Compound  Symmetry  Case  Theory  Calculated E_g [eV]  experiment
Pt16O31  Cm  spin-paired calculation  DFT (r2SCAN)  0.5  -
MnCo3  R-3m  on the lattice of RuCo3  DFT (r2SCAN)  0.0  -
Mo2AlCuN4  R-3m  -  DFT (r2SCAN)  0.1  -
VInMnF6  C2  -  hybrid DFT (HSE06)  3.1  -
Hf2ScLu3C4  C2  -  DFT (PBEsol)  0.0  -
SiO2  Ibam  -3.6% axial strain along [100] at fixed cross-section  rMGGAC  7.0  unstrained SiO2 (quartz, P3121): band gap = 9.0 eV (approximate)
AuCdCsS2  Cmme  structure relaxed with r2SCAN+rVV10  CAM-B3LYP  5.8  AuCdCsS2 (phase not stated): band gap = 3.0 eV
GaZn2CuLa  Imm2  -  DFT (r2SCAN)  0.0  -